DFT results

r²SCAN+rVV10 run on α-Ga(100) on top of trigonal Ti6O(0001) finished: work of interfacial separation = 3.37 J/m^2, shortest interatomic distance across the interface = 2.61 Å, contact potential difference Φ(Ga) − Φ(Ti6O) = -0.19 eV
r²SCAN+rVV10 run on monoclinic B4C(010) on top of SiO2(110) (I-42d) finished: work of interfacial separation = 2.93 J/m^2, shortest interatomic distance across the interface = 1.37 Å, interfacial dipole = -2.45 eV
r²SCAN+rVV10 run on rock-salt MgO(100) on top of orthorhombic Zn2SnO4(010) [spinel (110)] finished: work of interfacial separation = 1.32 J/m^2, shortest interatomic distance across the interface = 2.05 Å, interfacial dipole = -1.46 eV
r²SCAN+rVV10 run on orthorhombic Nb2B3(010) on top of hexagonal TaB2(10-11) finished: work of interfacial separation = 3.79 J/m^2, shortest interatomic distance across the interface = 2.22 Å, contact potential difference Φ(Nb2B3) − Φ(TaB2) = -0.406 eV